Compound	Space group	Case	Functional	Result
Ga3AsSb2	P3m1	at 2 GPa	r²SCAN+SOC	electronic DOS in a window of about ±0.2 eV centered on the Fermi energy 0.016 states/eV per atom
CaMnRuSi2	I-4m2	(100) face, 7.9 Å film	DFT-PBEsol	γ_surf 2.0 J m-2